Calculated properties

Within r2SCAN+rVV10, K4ZrS4 (P-1) is found to have a calculated min. direct gap of 3.57 eV.